First-principles data

compound  space group  case  theory  remark  result
CaWF$_{5}$  P2$_{1}$/c, No. 14  -  HSE06  -  computed band gap 3.10 eV
TiMoN$_{2}$  P6$_{3}$/mmc, No. 194  -  HSE06  -  computed band gap 0.00 eV
V$_{2}$Se$_{5}$  P2$_{1}$/m, No. 11  -  r²SCAN+D3(BJ)  -  density of states within about 0.4 eV of the Fermi level 0.368 states/eV per atom; spin polarisation near the Fermi level 45.81 %; largest spin moment on one atom 1.411 μB
Mn$_{2}$Ge  Fmmm, No. 69  -  HSE06  -  net magnetic moment 2.67 μB per atom
CsYCdSe$_{3}$  Cmcm, No. 63  Cd-on-Cs antisite (CdCs), in the growth that favours it most  r²SCAN+rVV10 with HSE06 band edges  -  formation energy with Fermi level at valence band top (charge +1) 0.17 eV; formation energy with Fermi level at valence band top (charge 0) 1.83 eV; formation energy with Fermi level at valence band top (charge -1) 3.25 eV
Sb$_{3}$AsO$_{2}$S$_{4}$  Cm, No. 8  -  r²SCAN+D3(BJ)  doubtful  hole mass (harmonic mean over directions) 1.433 m_e
Y5Sc4  I4/mmm  -  r²SCAN  -  volume 29.7 Å³ per atom
6H-perovskite Ba$_{3}$TmRu$_{2}$O$_{9}$  -  -  r²SCAN and HSE06  -  electronic permittivity 5.64; ionic permittivity 17.6; refractive index 2.37; birefringence 0.532; reflectance below the gap 0.166; electronic polarisability 31.2 Å³ per formula unit